Li2(OH)I [Pnma, #62], Li self-interstitial, growth conditions most conducive to defect formation / r2SCAN with HSE06 band edges (remark: further charges may be stable) / formation energy ΔEf with the Fermi level at the center of the bandgap: 0.84 eV
GeNbS2 [P6_3/mmc, #194] / r²SCAN / C_abs/V of a small sphere in water (400–700 nm): 13 μm²/μm³ / C_abs/V of a small sphere in water (700–1350 nm): 8.3 μm²/μm³
C18H17N3O [P2_1, #4] / r2SCAN+rVV10 / Bader partial charge averaged over C sites: 0.14 e / Bader partial charge averaged over H sites: 0.10 e / Bader partial charge averaged over O sites: -1.28 e / Bader partial charge averaged over N sites: -1.00 e
Sc2HfCo3 [P4/mmm, #123] / r²SCAN / C11: 230 GPa / C12: 67.6 GPa / C13: 62.7 GPa / C33: 219 GPa / C44: 69.4 GPa / C66: 71.2 GPa
Cs2AlCl5 [P4/mmm, #123] / PBEsol / GH: 8.44 GPa / E_VRH: 20.85 GPa / c11: 22.36 GPa / c12: 1.93 GPa / c13: 9.14 GPa
C10H17N3PbS2 [P-1] / r2SCAN+rVV10 / Bader partial charge averaged over N sites: -1.14 e / Bader partial charge averaged over H sites: 0.14 e / Bader partial charge averaged over Pb sites: 1.17 e / Bader partial charge averaged over C sites: 0.08 e / Bader partial charge averaged over S sites: -0.46 e
C2F6Te [P2_1/m, #11] / HSE06+D3(BJ) / theoretical electronic band gap: 3.41 eV
KEu(SO4)2 [P-1, #2] / r²SCAN / Bader partial charge averaged over K sites: 0.91 e / Bader partial charge averaged over Eu sites: 2.26 e / Bader partial charge averaged over S sites: 4.10 e / Bader partial charge averaged over O sites: -1.42 e
Hg2TeO4 [C2/c, #15] / r2SCAN+rVV10 / energy above hull (E_hull): 9 meV per atom / cohesive energy: 2.97 eV/atom / ρ: 8.50 g cm⁻³ / DFT+SOC formation energy: -0.759 eV/atom
NbRh2Al [P4/mmm, #123] / r2SCAN+rVV10+SOC / electronic DOS in a window of about ±0.2 eV centered on the Fermi energy: 0.506 states/eV per atom / mean Fermi velocity ⟨vF⟩: 6.033 10⁵ m/s
A-site-ordered spinel LiFeCr4O8 / r2SCAN+U / spontaneous magnetization: 0.082 T [expt.: Li0.5Fe0.5Cr2O4 (alloy, spinel, F-43m): saturation moment per atom 0.0143 μB (0 K)]
Cs2PdHg2Cl8 [C2/m, #12], in the Rb2PdHg2Cl8 lattice / SCAN / theoretical electronic band gap: 2.23 eV